Simulation summary

Within LDA, K2InBiI4Br2 [P1, no. 1] is found to have an electron effective mass of 0.23 m₀.
Na2SiP2 [Ibam] was studied in r2SCAN, where its electron effective mass equals 0.67 m₀.
Within PBEsol, CsK2TlCl4 [P2/m, no. 10] (+1% biaxial strain in the (010) plane) is found to have an electron effective mass of 0.66 m₀.
Within r2SCAN+rVV10, LiPbSeI [R3m, no. 160] is found to have an electron effective mass of 0.34 m₀.
GaAl4B3N8 [P3m1, no. 156] was studied in r2SCAN, where its electron effective mass equals 0.88 m₀.
CaTb2Te4 [P2/m, no. 10] was studied in r2SCAN+rVV10, where its electron effective mass equals 0.36 m₀.
RbGaO2 [I-42d, no. 122] was studied in r2SCAN, where its electron effective mass equals 0.38 m₀.
RuHBr4 [C2/c, no. 15] was studied in r2SCAN+rVV10, where its electron effective mass equals 21.00 m₀.
RbBiCrCl6 [C2] was studied in r2SCAN+U+rVV10, where its electron effective mass equals 5.00 m₀.
Ge [Pbcm] was studied in r2SCAN, where its electron effective mass equals 0.20 m₀. In the lab, Ge (Fd-3m) shows an electron mass of 1.64 m_e (heavy electrons (larger of two masses)).
sodium diselenide (NaSe) [Cmce, no. 64] was studied in PBEsol, where its electron effective mass equals 0.38 m₀.
Within r2SCAN+D3(BJ), HfZrPtSe3STe2 [Cm, no. 8] (remark: doubtful) is found to have an electron effective mass of 2.14 m₀.